DFT results

* Li3Cd3Sn (P63/m): r2SCAN net magnetic moment per formula unit 0.00 μB
* BaPbSc2O5 (P4mm): r2SCAN net magnetic moment 0.00 μB/formula unit
* SrHg7Zn8S16 (P1): r2SCANh magnetic moment per formula unit 0.00 μB
* MoNi6Zn (Pmm2): r2SCAN magnetic moment per formula unit 0.00 μB
* Mn3Al5 (I4/mmm): r2SCAN net magnetic moment per formula unit 2.79 μB
* ZnBe4S5 (C2): HSE06 magnetic moment 0.00 μB per formula unit
* ScIrO4 (P21/c): r2SCAN net moment 0.00 μB/formula unit
* MnB2 (Cmmm): AM05+SOC (remark: not the ground state) net magnetic moment per formula unit 1.94 μB
* β-CuSCN (P63mc): r2SCAN+rVV10 total magnetic moment 0.00 μB per formula unit
* Tm2Mn2Co15 (R-3m): r2SCAN (remark: 4f moments left out) total magnetic moment 31.32 μB per formula unit
* VHf2SeS5 (Cm): rVV10 (remark: another spin order may be lower) magnetic moment 1.00 μB per formula unit
* Sm4O4Se3 (Amm2): PBE (remark: 4f moments left out) magnetic moment 0.00 μB/formula unit
* UBi2 (P4/nmm): r2SCAN (remark: not the ground state) net magnetic moment per formula unit 2.43 μB
* MnVSb2 (P-3m1): r2SCAN net magnetic moment per formula unit 5.33 μB
* CaSc2Mg3 (P4/mmm): r2SCAN magnetic moment per formula unit 0.00 μB
* Li7Pb2 (P-3m1): r2SCAN net moment per formula unit 0.00 μB
* PtNi6Cu (P4/mmm): HSE06 (remark: another spin order may be lower) total magnetic moment 5.85 μB/formula unit
* VMnP (P4/nmm): AM05 (remark: other calculations of this phase find no net moment) magnetic moment 1.01 μB per formula unit
* SnWO4 (Pnna): r2SCAN magnetic moment 0.00 μB/formula unit
* Li2RuNbO6 (P2/c): r2SCAN total spin moment 0.00 μB per formula unit
* Na3LaI3Br3 (Cm): r2SCAN+rVV10 total magnetic moment per formula unit 0.00 μB
* CHA-type SiO2: r2SCAN net moment 0.00 μB/formula unit
* H5O2F (P21): r2SCAN total magnetic moment per formula unit 0.00 μB
* LaCoGe3 (I4mm): r2SCAN total spin moment 0.00 μB/formula unit
* Y3ScRu8 (R3m): r2SCAN total magnetic moment 1.43 μB per formula unit
* AgCd (Pm-3m): r2SCAN magnetic moment 0.00 μB/formula unit
* ZrWO5 (Pmmn): r2SCAN+U magnetic moment 0.00 μB/formula unit
* Tl2PbHgSe4 (I222): r2SCAN+rVV10 magnetic moment per formula unit 0.00 μB
* Ir3Co (I4/mmm): WC magnetic moment 1.09 μB per formula unit
* Co3Cu3Sn2 (R-3m): PBE (remark: another spin order may be lower) magnetic moment per formula unit 3.70 μB
* La8Hf15FeIr16 (P-4m2): PBEsol (remark: the magnetic order is undecided) net magnetic moment 1.79 μB/formula unit
* Hf3S (Cmcm): r2SCAN magnetic moment 0.00 μB per formula unit